InSnF7 [P2_1/c, monoclinic]; r2SCAN meta-GGA; formation energy -2.7 eV/atom
Cu2PdAsSe4 [I-4, tetragonal]; r2SCAN meta-GGA; copper 3d density of states at the Fermi energy per eV per copper atom 0.36; palladium 4d density of states at the Fermi energy per eV per palladium atom 1.02; arsenic 4s density of states at the Fermi energy per eV per arsenic atom 0.090; arsenic 4p density of states at the Fermi energy per eV per arsenic atom 0.13; selenium 4p density of states at the Fermi energy per eV per selenium atom 0.63
MgNi2TeO6 [P2_1/c, monoclinic], 300 K; r2SCAN+U; cubic anharmonicity of the forces at classical thermal amplitudes as a percentage of the harmonic term 14; percentage share of four-phonon interactions in the scattering of heat-conducting phonons 14; percentage of κ_lat carried by phonon coherences 21
La3Ni2Rh7 [R-3m, rhombohedral]; r2SCAN meta-GGA; imaginary part of the interband dielectric function at 3 eV 17; imaginary part of the interband dielectric function at 5 eV 8.2
HfRhIrIn [I-4m2, tetragonal]; r2SCAN meta-GGA; maximum ρλ over the transport axes 99.4 ×10⁻¹⁶ Ω m²
PrNiGa [Pnma]; r2SCAN meta-GGA; nearest-neighbour bond length d(Ni–Ga) 2.47 Å; nearest-neighbour bond length d(Pr–Ni) 2.94 Å
Ti2AuN [Cmcm, orthorhombic]; r2SCAN meta-GGA; elastic stiffness C44 118 GPa; elastic stiffness C55 98.5 GPa; elastic stiffness C66 32.0 GPa
CsVCl14 [C2, monoclinic]; r2SCAN+rVV10 shifted to the HSE06 gap; computed blueshift of the absorption onset from the bandgap 0.01 eV; lowest photon energy with direct absorption coefficient α_dir ≥ 10 μm⁻¹ 1.22 eV; theoretical maximum power conversion efficiency of a 0.5 μm thick solar cell from direct absorption 26.6 %
Pd5PtAu2 [Pbam, orthorhombic]; HSE06 hybrid DFT; computed VBM–CBM gap 0.0 eV
CaV4O9 [P4/n]; r2SCAN+U; E above hull 8 meV per atom; volumetric mass density 3.73 g/cc
Ni4Cd3Al [I4/mmm, tetragonal]; r2SCAN meta-GGA (remark: doubtful); bulk modulus K 138 GPa
BaNd2CoS5(001) surface [I4/mcm, tetragonal], top layer half a plane of S, then Nd2S, from the bulk band edges; r2SCAN meta-GGA (remark: 4f levels left out); E_vac − E_CBM 4.9 eV
YScZn2Ga2 [P-3m1, trigonal]; DFT (PBEsol); elastic stiffness coefficient c33 118.8 GPa; elastic stiffness coefficient c44 69.07 GPa; isotropically averaged Drude plasma energy 3.982 eV; ab-plane unscreened plasma frequency 4.548 eV; Drude plasma energy ħω_p along the c axis 2.491 eV; direction-averaged ρλ 14.97 10⁻¹⁶ Ω m²
CdGaAlSTe3 [P1, triclinic]; PET-MAD-S 1.6+D3(BJ) (machine-learned potential); formation energy -0.6 eV/atom
KCaBO3 [P6_3/mmc, hexagonal]; r2SCAN meta-GGA; volume 13 Å³/atom
CsSi(P2O7)F [P21]; r2SCAN with HSE06 band edges (remark: only lower bounds); n-type doping limit (E_CBM − EF) 2.26 eV
Li2CdSn [Fm-3m, cubic]; r2SCAN meta-GGA; ħω_p 6.5 eV; vF,rms 1.04 ×10⁶ m/s; electron–phonon coupling-weighted log-average phonon energy ħω_log 6.0 meV; Allen–Dynes root-mean-square phonon frequency ω2 14 meV; λ⟨ω²⟩ 180 meV²; energy below which phonons contribute 50% of the EPC constant λ 5.7 meV
C4H8N2O2Se [P-1, triclinic], under uniaxial strain of +3% in the [010] direction; r2SCAN+rVV10; computed minimum direct band gap 2.716 eV
RbNdO2 [R-3m, rhombohedral], 300 K; r2SCAN meta-GGA; median group velocity of heat-carrying phonons along the direction of highest thermal conductivity 2.0 km/s; κ-weighted median phonon lifetime for transport along the most conductive direction 6.7 ps
La3U2O10 [Cm, monoclinic]; r2SCAN+U; computed direct gap Eg^dir 1.27 eV
CrNiN2(110) surface [I-42d, tetragonal], 9.1 Å slab; DFT (PBEsol); computed VBM–CBM gap 0.0 eV
PdB2O4 [I-42d, tetragonal]; GW (G₀W₀@r2SCAN); computed VBM–CBM gap 3.4 eV
C10H8Br4CdN2(11-2) surface [P2_1/c, monoclinic], top layer Br (out of HBr2), then Cd, HBr2 and N, from the bulk band edges; HSE06 hybrid DFT; E_vac − E_CBM 3.0 eV
CaFe2O4-type BaGd2O4; r2SCAN meta-GGA; electron effective mass 0.74 m_e
CoPS [Pca21]; r2SCAN meta-GGA; lowest zone-center optical phonon frequency (negative if imaginary) 206.6 1/cm
Th2CuSi3 [P-6m2, hexagonal]; r2SCAN meta-GGA; reflection dip wavelength λ_dip 500 nm; reflectance at the dip minimum 53 %
BaAg2SnSeS3 [P1, triclinic], barium vacancy defect (Vac_Ba), at the allowed chemical potentials that minimize its formation energy; r2SCAN+rVV10 with HSE06 band edges; formation energy E_f of the defect with charge 0 for a Fermi level at the top of the valence band 0.97 eV; formation energy E_f of the defect with charge -1 for a Fermi level at the top of the valence band 1.02 eV; formation energy E_f of the defect with charge -2 for a Fermi level at the top of the valence band 1.19 eV
Fm-3m Xe(100) on Pnma CuSbS2(001); r2SCAN+rVV10 with HSE06 band edges; hole barrier from the film into the substrate -2.10 eV; electron barrier from the substrate into the film 3.23 eV
Sr4PbTe5 [I4/m, tetragonal]; DFT (PBEsol); formation energy -1.5 eV/atom
K2NiPbO4 [P2/m, monoclinic], FM ordering; r2SCAN meta-GGA; volume 14 Å³/atom
bixbyite In2O3 [Ia-3, cubic], tungsten-vacancy pair (W_In–Vac_In); r2SCAN meta-GGA (remark: the host may rearrange around W_In–v_In(+3)); transition level (0/3+) above Ev 0.43 eV
Zr4SiC2P(11-20) surface [P-6m2, hexagonal], 5.0 Å slab; r2SCAN meta-GGA; average nearest-neighbour interatomic distance 2.291 Å; film thickness (nucleus to nucleus) 3.987 Å; closest atom–atom distance 2.158 Å